At the r2SCAN with HSE06 band edges level, S on F's site in cubic perovskite CsCaF3 (Pm-3m) (remark: further charges may be stable) shows a ZPL (h⁺ capture at q = -1) of 4.98 eV, a lattice relaxation energy for hole capture by the -1 charge state of 0.98 eV, a mean phonon energy Eph for capture of a hole by the -1 charge state of 40 meV, a lower bound to the Huang-Rhys S factor for hole capture at a centre in charge state -1 of 24.3, a classical barrier for nonradiative hole capture in charge state -1 of 4.07 eV and a luminescence peak if a centre of charge -1 captures a hole radiatively of 4.00 eV.
According to r2SCAN with HSE06 band edges, a Na vacancy in YNa₂KSi₆O₁₅ (Imma, no. 74) (remark: further charges may be stable) has a ZPL (e⁻ capture at q = 0) of 4.83 eV, a dFC (electron capture, initial charge state 0) of 1.53 eV, an average vibrational quantum for electron capture by a centre of charge 0 of 81 meV, a lower limit of the Huang-Rhys parameter for electron capture at q = 0 of 18.8, a classical barrier for nonradiative electron capture in the 0 charge state of 1.78 eV and a peak emission energy Eem for electron capture at charge 0 (if radiative) of 3.30 eV.
At the DD-RSH-CAM level, interstitial Al in ceria (CeO2) (Fm-3m) shows a ZPL (h⁺ capture at q = +2) of 3.25 eV, a lattice relaxation energy for hole capture by the +2 charge state of 1.08 eV, a mean phonon energy Eph for capture of a hole by the +2 charge state of 65 meV, a lower bound to the Huang-Rhys S factor for hole capture at a centre in charge state +2 of 16.7, a classical barrier for nonradiative hole capture in charge state +2 of 1.09 eV and a luminescence peak if a centre of charge +2 captures a hole radiatively of 2.17 eV.
At the r2SCAN with HSE06 band edges level, Ca vacancy in Ca2HfZrO6 (P21/c) (remark: further charges may be stable) shows a ZPL (e⁻ capture at q = -1) of 4.56 eV, a dFC (electron capture, initial charge state -1) of 1.27 eV, an average vibrational quantum for electron capture by a centre of charge -1 of 52 meV, a lower limit of the Huang-Rhys parameter for electron capture at q = -1 of 24.7, a classical barrier for nonradiative electron capture in the -1 charge state of 2.12 eV and a peak emission energy Eem for electron capture at charge -1 (if radiative) of 3.29 eV.
According to r2SCAN with HSE06 band edges, Li on the Sr site in Sr₇ZrB₆O₁₈ (R-3, no. 148) (18f (0.04, 0.46, 0.32)) (remark: further charges may be stable) has a ZPL (e⁻ capture at q = 0) of 4.10 eV, a dFC (electron capture, initial charge state 0) of 1.39 eV, an average vibrational quantum for electron capture by a centre of charge 0 of 82 meV, a lower limit of the Huang-Rhys parameter for electron capture at q = 0 of 16.8, a classical barrier for nonradiative electron capture in the 0 charge state of 1.33 eV and a peak emission energy Eem for electron capture at charge 0 (if radiative) of 2.71 eV.
At the r2SCAN with HSE06 band edges level, the O self-interstitial in W₂LaRbO₈ (C2/m, no. 12) shows a ZPL (h⁺ capture at q = -2) of 2.84 eV and a classical barrier for nonradiative hole capture in charge state -2 of 0.18 eV.
According to r2SCAN with HSE06 band edges, O on the F site in GaZnBaF₇ (P2₁/c, no. 14) (Wyckoff position 4e at (0.02, 0.52, 0.73)) has a ZPL (e⁻ capture at q = 0) of 4.26 eV, a dFC (electron capture, initial charge state 0) of 1.91 eV, an average vibrational quantum for electron capture by a centre of charge 0 of 42 meV, a lower limit of the Huang-Rhys parameter for electron capture at q = 0 of 45.4 and a peak emission energy Eem for electron capture at charge 0 (if radiative) of 2.35 eV.
According to r2SCAN with HSE06 band edges, an O vacancy in PtMgLa₂O₆ (P2₁/c, no. 14) (Wyckoff position 4e at (0.34, 0.21, 0.04)) (remark: further charges may be stable) has a ZPL (e⁻ capture at q = +1) of 2.75 eV, a dFC (electron capture, initial charge state +1) of 0.93 eV, an average vibrational quantum for electron capture by a centre of charge +1 of 46 meV, a lower limit of the Huang-Rhys parameter for electron capture at q = +1 of 20.2, a classical barrier for nonradiative electron capture in the +1 charge state of 0.88 eV and a peak emission energy Eem for electron capture at charge +1 (if radiative) of 1.82 eV.
At the r2SCAN with HSE06 band edges level, Zr on the Er site in Ag₂ErTbSe₄ (Cmm2, no. 35) (remark: further charges may be stable) shows a ZPL (h⁺ capture at q = 0) of 1.21 eV, a lattice relaxation energy for hole capture by the 0 charge state of 0.23 eV, a mean phonon energy Eph for capture of a hole by the 0 charge state of 20 meV, a lower bound to the Huang-Rhys S factor for hole capture at a centre in charge state 0 of 11.2, a classical barrier for nonradiative hole capture in charge state 0 of 1.06 eV and a luminescence peak if a centre of charge 0 captures a hole radiatively of 0.98 eV.